compound & symmetry & case & theory & remark & result \\
\hline
Ru$_{2}$TbB$_{2}$ & #139 & under uniaxial strain of -1% in the [110] direction & r2SCAN & - & lowest optical phonon at the zone centre (negative if imaginary) 90.89 cm⁻¹ \\
Li$_{2}$Ca$_{5}$(CO$_{3}$)$_{6}$·2H$_{2}$O & #7 & (100) surface plane & r2SCAN+rVV10 & from the mean of two unlike faces & surface semilocal electron affinity 0.29 eV; surface semilocal ionisation energy 5.95 eV \\
anti-Ruddlesden-Popper Ca$_{4}$Sb$_{2}$O & - & interstitial Sb, at the allowed chemical potentials that minimize its formation energy & r2SCAN+rVV10 with HSE06 band edges & - & formation energy with Fermi level at valence band top (charge -1) 3.26 eV \\
Bi2CoSnO6 & P21/c & - & r2SCAN+U & - & Neel temperature 4.1 K; mean field temperature 8.6 K; Curie Weiss temperature -19 K; magnon bandwidth 2.5 meV; fastest magnon speed 1.5 km/s \\